KScPo<sub>2</sub> in P6<sub>3</sub>/mmc by DFT (r2SCAN) → cell volume 282.0 Å³, number of atoms in the cell 8